1. Li2PbCdF8 [Cmmm]: r2SCAN shifted to the HSE06 gap index of refraction for a-polarized light (589 nm) 1.52, nb(589 nm) 1.59, c-axis refractive index at 589 nm 1.57